Formula & Space group & Case & expt. & Functional & Remark & net magnetization [μB per atom] \\
\hline
ordered Hf₂.₅Zr₁.₅N & No. 72 & - & - & DFT (r2SCAN) & - & 0.04 \\
Rb₂TlInSe₄ & No. 121 & - & - & DFT (r2SCAN) & - & 0.00 \\
YCo₂Si & No. 63 & - & - & DFT (r2SCAN) & - & 0.00 \\
ZnVS₃ & No. 20 & - & - & r2SCAN+rVV10 & - & 0.00 \\
MgFe₇V₄O₁₆ & No. 10 & - & - & DFT (r2SCAN) & - & 0.21 \\
La5CuPb3 & P63/mcm & - & - & DFT (r2SCAN) & - & 0.21 \\
B-type Gd₂O₃ & - & - & - & PBEsol+SOC & - & 2.78 \\
mitrofanovite Pt₃Te₄ & - & - & - & optB86b-vdW & - & 0.00 \\
V₄C₃ & No. 65 & - & - & DFT (r2SCAN) & - & 0.00 \\
Cs2Ce2PuSe6 & C2/m & - & - & r2SCAN+rVV10 & - & 0.00 \\
La₂AcNi₆B₆C₃ & No. 69 & - & - & DFT (r2SCAN) & - & 0.00 \\
Y2CoTi2N5 & C2/m & - & - & DFT (r2SCAN) & - & 0.01 \\
Fe₃B & No. 121 & under biaxial strain of -2.4% in the (100) plane & - & hybrid DFT (HSE06) & - & 2.03 \\
SrHf₃N₄ & No. 194 & - & - & DFT (r2SCAN) & - & 0.00 \\
Ra₂AcIrO₆ & No. 148 & - & - & DFT (r2SCAN) & - & 0.20 \\
Na₂MnV₂S₆ & No. 12 & - & - & DFT (r2SCAN) & - & 0.64 \\
ScCoNi3As4 & P21/m & - & - & r2SCAN+rVV10 & - & 0.00 \\
KTl2ScF6 & Fm-3m & - & - & DFT (r2SCAN) & - & 0.00 \\
BaPdNp₂S₄ & No. 63 & - & - & DFT (r2SCAN) & - & 0.00 \\
YCuS₂ & No. 156 & - & - & r2SCANh & - & 0.00 \\
B20 MnSi & No. 198 & +1% biaxial strain parallel to (110), zero out-of-plane strain & unstrained MnSi (P213): saturation moment per atom 0.2 μB (below Curie temperature) & DFT (r2SCAN) & - & 1.00 \\
Fe₄ZnGaC₂ & No. 187 & - & - & DFT (r2SCAN) & - & 0.00 \\
double perovskite Cs2NaFeCl6 & Fm-3m & - & - & vdW-DF-cx & in its own antiferromagnetic order & 0.00 \\
Rb₃Y₃PuSe₈ & No. 166 & - & - & r2SCAN+rVV10 & - & 0.27 \\